DFT results

Within r2SCAN+rVV10, Cd2SbI (space group P-4m2) is found to have an electron effective mass for density of states calculations of 0.12 m_e, an electron effective mass in the lightest direction of 0.11 m_e, a heaviest principal electron mass of 0.16 m_e, a vertical energy gap from the conduction band edge to the next band up of 1.52 eV, a DOS effective mass md* for holes of 4.12 m_e and a minimum eigenvalue of the hole effective-mass tensor of 0.41 m_e.
CaGaSnN3 (space group R3m) was studied in r²SCAN, where its electron effective mass for density of states calculations equals 0.20 m_e, its electron effective mass in the lightest direction equals 0.19 m_e, its heaviest principal electron mass equals 0.23 m_e, its vertical energy gap from the conduction band edge to the next band up equals 1.82 eV, its DOS effective mass md* for holes equals 6.07 m_e and its minimum eigenvalue of the hole effective-mass tensor equals 0.74 m_e.
Within r²SCAN, Rb2HgF4 (space group I4/mmm) is found to have an electron effective mass for density of states calculations of 0.65 m_e, an electron effective mass in the lightest direction of 0.60 m_e, a heaviest principal electron mass of 0.79 m_e, a vertical energy gap from the conduction band edge to the next band up of 4.04 eV, a DOS effective mass md* for holes of 2.44 m_e and a minimum eigenvalue of the hole effective-mass tensor of 0.64 m_e.
CaSiN2 (space group I-42d) was studied in r²SCAN, where its electron effective mass for density of states calculations equals 6.09 m_e, its electron effective mass in the lightest direction equals 1.57 m_e, its heaviest principal electron mass equals 1.77 m_e, its vertical energy gap from the conduction band edge to the next band up equals 0.87 eV, its DOS effective mass md* for holes equals 3.53 m_e and its minimum eigenvalue of the hole effective-mass tensor equals 1.24 m_e.
KCu2VSe4 (space group Ama2) was studied in r²SCAN, where its electron effective mass for density of states calculations equals 5.329 m_e, its electron effective mass in the lightest direction equals 2.20 m_e, its heaviest principal electron mass equals 9.38 m_e, its vertical energy gap from the conduction band edge to the next band up equals 0.07 eV, its DOS effective mass md* for holes equals 1.739 m_e and its minimum eigenvalue of the hole effective-mass tensor equals 0.871 m_e.
α-MoO3 was studied in r2SCAN+D4, where its electron effective mass for density of states calculations equals 2.62 m_e, its minimum CB to CB+1 separation ΔE_min around the CBM equals 0.00 eV, its electron effective mass in the lightest direction equals 0.61 m_e, its vertical energy gap from the conduction band edge to the next band up equals 0.01 eV, its DOS effective mass md* for holes equals 3.84 m_e and its smallest separation ΔE_min to the next band for near-edge hole states equals 0.00 eV.
CuTe2I (space group P2_1/c) was studied in r2SCAN+rVV10, where its electron effective mass for density of states calculations equals 1.48 m_e, its electron effective mass in the lightest direction equals 0.72 m_e, its heaviest principal electron mass equals 3.52 m_e, its vertical energy gap from the conduction band edge to the next band up equals 0.55 eV, its DOS effective mass md* for holes equals 5.31 m_e and its minimum eigenvalue of the hole effective-mass tensor equals 1.09 m_e.
ThSe2 (space group Pnma) was studied in r2SCAN+rVV10, where its electron effective mass for density of states calculations equals 0.77 m_e, its electron effective mass in the lightest direction equals 0.61 m_e, its heaviest principal electron mass equals 1.03 m_e, its vertical energy gap from the conduction band edge to the next band up equals 0.82 eV, its DOS effective mass md* for holes equals 0.59 m_e and its minimum eigenvalue of the hole effective-mass tensor equals 0.37 m_e.
NaAgO (space group Cmme) was studied in r²SCAN, where its electron effective mass for density of states calculations equals 1.177 m_e, its electron effective mass in the lightest direction equals 0.572 m_e, its heaviest principal electron mass equals 1.651 m_e, its vertical energy gap from the conduction band edge to the next band up equals 1.62 eV, its DOS effective mass md* for holes equals 1.044 m_e and its minimum eigenvalue of the hole effective-mass tensor equals 0.357 m_e.
FeAuSe2 (space group I-42d) was studied in r2SCAN+rVV10, where its electron effective mass for density of states calculations equals 1.66 m_e, its electron effective mass in the lightest direction equals 0.92 m_e, its heaviest principal electron mass equals 5.19 m_e, its vertical energy gap from the conduction band edge to the next band up equals 0.67 eV, its DOS effective mass md* for holes equals 1.45 m_e and its minimum eigenvalue of the hole effective-mass tensor equals 0.57 m_e.
BaMg2N2 (space group P-3m1) was studied in r²SCAN, where its electron effective mass for density of states calculations equals 1.42 m_e, its electron effective mass in the lightest direction equals 0.42 m_e, its heaviest principal electron mass equals 1.59 m_e, its vertical energy gap from the conduction band edge to the next band up equals 3.82 eV, its DOS effective mass md* for holes equals 1.53 m_e and its minimum eigenvalue of the hole effective-mass tensor equals 0.62 m_e.
Within r²SCAN, Li3ReO5 (space group P-1) is found to have an electron effective mass for density of states calculations of 5.08 m_e, an electron effective mass in the lightest direction of 2.39 m_e, a heaviest principal electron mass of 6.31 m_e, a vertical energy gap from the conduction band edge to the next band up of 0.37 eV, a DOS effective mass md* for holes of 11.98 m_e and a minimum eigenvalue of the hole effective-mass tensor of 2.71 m_e.
YSc2Se3Cl3 (space group Pmmn) was studied in r2SCAN+rVV10, where its electron effective mass for density of states calculations equals 4.52 m_e, its electron effective mass in the lightest direction equals 1.50 m_e, its heaviest principal electron mass equals 3.33 m_e, its vertical energy gap from the conduction band edge to the next band up equals 0.02 eV, its DOS effective mass md* for holes equals 1.56 m_e and its minimum eigenvalue of the hole effective-mass tensor equals 0.32 m_e.
InPS4 (space group I-4) was studied in r2SCAN+rVV10, where its electron effective mass for density of states calculations equals 0.826 m_e, its electron effective mass in the lightest direction equals 0.757 m_e, its heaviest principal electron mass equals 0.791 m_e, its smallest direct gap between the first and second conduction bands near the band edge equals 0.52 eV, its DOS effective mass md* for holes equals 1.553 m_e and its minimum eigenvalue of the hole effective-mass tensor equals 0.744 m_e.
Al2Ge2Te5 (space group P-3m1) was studied in r2SCAN+rVV10, where its electron effective mass for density of states calculations equals 0.65 m_e, its electron effective mass in the lightest direction equals 0.25 m_e, its heaviest principal electron mass equals 0.33 m_e, its vertical energy gap from the conduction band edge to the next band up equals 0.59 eV, its DOS effective mass md* for holes equals 2.43 m_e and its minimum eigenvalue of the hole effective-mass tensor equals 0.47 m_e.
Within r²SCAN, Ga7Si2P7 (space group Pmm2) is found to have an electron effective mass for density of states calculations of 1.23 m_e, an electron effective mass in the lightest direction of 0.37 m_e, a heaviest principal electron mass of 0.55 m_e, a vertical energy gap from the conduction band edge to the next band up of 0.46 eV, a DOS effective mass md* for holes of 0.86 m_e and a minimum eigenvalue of the hole effective-mass tensor of 0.23 m_e.
Within r²SCAN, Cu2SnS2 (space group P-3m1) is found to have an electron effective mass for density of states calculations of 0.147 m_e, an electron effective mass in the lightest direction of 0.13 m_e, a heaviest principal electron mass of 0.265 m_e, a vertical energy gap from the conduction band edge to the next band up of 1.91 eV, a DOS effective mass md* for holes of 1.043 m_e and a minimum eigenvalue of the hole effective-mass tensor of 0.313 m_e.
Tl2WO4 (space group P-3m1) was studied in r2SCAN+rVV10, where its electron effective mass for density of states calculations equals 3.90 m_e, its electron effective mass in the lightest direction equals 0.99 m_e, its heaviest principal electron mass equals 1.63 m_e, its vertical energy gap from the conduction band edge to the next band up equals 0.47 eV, its DOS effective mass md* for holes equals 6.17 m_e and its minimum eigenvalue of the hole effective-mass tensor equals 1.39 m_e.
Pb2WO5 (space group C2/m) was studied in r²SCAN, where its electron effective mass for density of states calculations equals 1.17 m_e, its electron effective mass in the lightest direction equals 0.67 m_e, its heaviest principal electron mass equals 2.20 m_e, its vertical energy gap from the conduction band edge to the next band up equals 0.73 eV, its DOS effective mass md* for holes equals 4.32 m_e and its minimum eigenvalue of the hole effective-mass tensor equals 1.34 m_e.
Within r2SCAN+U, MgAlCrO4 (space group Imma) is found to have an electron effective mass for density of states calculations of 1.88 m_e, a minimum CB to CB+1 separation ΔE_min around the CBM of 0.00 eV, an electron effective mass in the lightest direction of 1.15 m_e, a heaviest principal electron mass of 2.09 m_e, a vertical energy gap from the conduction band edge to the next band up of 0.14 eV and a DOS effective mass md* for holes of 7.26 m_e.
Within r2SCAN+rVV10, Sr2ZnN2 (space group I4/mmm) is found to have an electron effective mass for density of states calculations of 0.51 m_e, an electron effective mass in the lightest direction of 0.24 m_e, a heaviest principal electron mass of 0.74 m_e, a vertical energy gap from the conduction band edge to the next band up of 1.43 eV, a DOS effective mass md* for holes of 3.72 m_e and a minimum eigenvalue of the hole effective-mass tensor of 0.73 m_e.
FeN (space group F-43m) was studied in r²SCAN, where its electron effective mass for density of states calculations equals 0.94 m_e, its electron effective mass in the lightest direction equals 0.97 m_e, its heaviest principal electron mass equals 0.97 m_e, its vertical energy gap from the conduction band edge to the next band up equals 0.92 eV, its DOS effective mass md* for holes equals 1.68 m_e and its minimum eigenvalue of the hole effective-mass tensor equals 0.68 m_e.
Within r2SCAN+rVV10, Cs2Sn2O3 (space group I4/mmm) is found to have an electron effective mass for density of states calculations of 1.76 m_e, an electron effective mass in the lightest direction of 0.81 m_e, a heaviest principal electron mass of 0.88 m_e, a vertical energy gap from the conduction band edge to the next band up of 0.18 eV, a DOS effective mass md* for holes of 0.50 m_e and a minimum eigenvalue of the hole effective-mass tensor of 0.55 m_e.
Within r2SCAN+rVV10, InBr (space group Pm-3m) is found to have an electron effective mass for density of states calculations of 0.39 m_e, an electron effective mass in the lightest direction of 0.18 m_e, a heaviest principal electron mass of 0.18 m_e, a vertical energy gap from the conduction band edge to the next band up of 3.92 eV, a DOS effective mass md* for holes of 0.62 m_e and a minimum eigenvalue of the hole effective-mass tensor of 0.27 m_e.